DFT results

According to WC, Ba3SeO6 (space group #148) has a conventional cell volume (hexagonal axes) of 475.9 Å³ and a number of atoms in the cell of 30.